Computed values

β-calcium metasilicate in P-1; HSE06; volume of the unit cell 399.9 Å³; number of formula units Z 6
Na2SnMoO6 in R-3; PET-MAD-S 1.6+D3(BJ) (machine-learned potential); volume of the unit cell (hexagonal axes) 345.8 Å³; number of formula units Z 3; volume per atom 11.53 Å³
orthorhombic Y5RuIr2 in Pbam; r2SCAN; volume of the unit cell (Z = 2) 379.8 Å³
SnPb3 in P3m1; PET-OMAD-S (machine-learned potential); volume of the conventional unit cell 158.7 Å³; number of atoms in the cell 4
orthorhombic IrNiCuAl3 in Cmcm; r2SCAN+rVV10; cell volume V 311.5 Å³; number of formula units Z 4
Fe4N in R-3m; r2SCAN; conventional cell volume (hexagonal axes, Z = 3) 163.2 Å³; volume per atom 10.88 Å³
monoclinic C7H3F2Bi in P2_1/m; HSE06+D3(BJ); unit cell volume 340.1 Å³; number of formula units Z 2
trigonal VWS2Se2 in P-3m1; rVV10; unit cell volume 235.8 Å³; number of formula units Z 2